{"formula": "Na5AmO6", "sg": "#12", "xc": "r2SCAN meta-GGA", "distance to the next conduction band [eV]": 0.03, "distance to the next valence band [eV]": 0.88}